First-principles data

Formula; Method; Total magnetic moment per atom [Bohr magnetons per atom]
brucite-type manganese hydroxide; r2SCAN+U+rVV10; 0.00